According to r2SCAN+rVV10 with HSE06 band edges, orthorhombic AuAlSe2 (gold aluminum selenide) (Ibam) has a Fermi-level limit for hole doping measured upward from the top of the valence band of -1.08 eV and an n-type pinning energy below the conduction band minimum of 1.30 eV.
At the r2SCAN with HSE06 band edges level, rhombohedral RbLuO2 (rubidium lutetium oxide) (R-3m) shows a Fermi-level limit for hole doping measured upward from the top of the valence band of 0.23 eV and an n-type pinning energy below the conduction band minimum of 1.47 eV.
At the r2SCAN with HSE06 band edges level, MgGa2O4 (P4122) shows a Fermi-level limit for hole doping measured upward from the top of the valence band of 2.03 eV and an n-type pinning energy below the conduction band minimum of 0.23 eV.